Er₆I₁₀Ir [No. 2] was studied in r2SCAN+rVV10, where its nearest-neighbour bond length d(Er–Ir) equals 2.61 Å and its nearest-neighbour bond length d(Er–I) equals 2.98 Å.

Within r2SCAN meta-GGA, AlIn₂NP₂ [No. 8] is found to have a lowest optical-branch frequency at the BZ center (negative for an imaginary mode) of 83.98 cm-1, an isotropic average of the lattice thermal conductivity tensor at 300 K of 24.66 W m⁻¹ K⁻¹ and an orientation-averaged phonon thermal conductivity at 300 K for isotopically pure material of 24.73 W m⁻¹ K⁻¹.

Within DFT (PBEsol), CrI₆NaRb₂ [No. 164] is found to have a net spin moment of 0.30 μ_B/atom.

Within r2SCAN meta-GGA, GeO₅RuSr [No. 15] is found to have an occupation n_2p per O atom of 5.0 and a centroid of the occupied O 2p PDOS (E_VBM = 0) of -4.12 eV.

Within r2SCAN+U, FeO₇P₂ [No. 4] is found to have a largest local moment of 4.05 μ_B, a saturation magnetisation μ_0M_s of 0.00 T and an energy by which FM order is favored over the best competing order of -15 meV per magnetic atom.

Within r2SCAN meta-GGA, Ge₂In₃PdSc₃ [No. 189] is found to have a ρλ figure of merit along the worst transport axis of 30.8 ×10⁻¹⁶ Ω m².

ludwigite-type AlBNi₂O₅ was studied in r2SCAN+U (remark: without LO-TO splitting), where its highest-frequency Γ mode without LO–TO splitting equals 1394 cm-1.

Within r2SCAN meta-GGA, LaCuAg [C2/m] is found to have an electric field gradient Vzz at La of -4.47 ×10²¹ V/m², a La quadrupolar asymmetry parameter ηQ of 0.46, an abs(CQ) for La of 22.2 MHz, a max. NQR freq. (La) of 4.66 MHz, an electric field gradient Vzz at Cu of 5.98 ×10²¹ V/m² and a Cu quadrupolar asymmetry parameter ηQ of 0.68.

MgAg6Zn [P4/mmm] was studied in r2SCAN meta-GGA, where its unscreened Drude plasma energy equals 8.23 eV, its negative of the ratio of the real to the imaginary part of the permittivity at 633 nm equals 7.2, its total solar absorptance of an opaque surface equals 13 %, its VLT (10 nm film) equals 57 %, its width of the hyperbolic frequency range equals 0.00 eV and its mean imaginary part of the interband dielectric function from 800 to 2500 nm equals 10.

Within r2SCAN+U+rVV10, MnPO3F·2H2O [P-1] is found to have a shear modulus of 22.8 GPa, a tensile modulus of 58.6 GPa, a Poisson's coefficient ν of 0.29, a crystallographic density Dx of 2.83 g/cc, a bulk modulus of 40.8 GPa and a universal anisotropy of 1.0.

The point defect P_Si in GeSe₃Si [No. 12] (in the growth regime where the defect forms most readily) was studied in r2SCAN+rVV10 with HSE06 band edges, where its defect formation energy E^f for a mid-gap Fermi level equals 1.13 eV.

Within DFT (PBEsol), BiLa₂Ni [No. 62] is found to have a shear modulus of 24 GPa and a tensile modulus of 64 GPa.

Within LDA (VWN), Ag₂MgZn [No. 123] is found to have an average DOS within approximately ±0.4 eV of the Fermi level of 0.254 states/eV per atom.

Cu₃Mn₄O₁₂Sr [No. 204] was studied in HSE06 hybrid DFT, where its largest sphere-integrated Mn moment magnitude equals 2.63 μ_B and its largest sphere-integrated Cu moment magnitude equals 0.72 μ_B.

Cu₂O₄Ra [No. 69] was studied in r2SCAN+U, where its net spin moment equals 0.00 μ_B/atom.

InSr₄Zn₃ [No. 139] was studied in r2SCAN meta-GGA, where its ⟨q_Bader⟩(Sr) equals 1.25 e, its ⟨q_Bader⟩(Zn) equals -1.16 e and its ⟨q_Bader⟩(In) equals -1.52 e.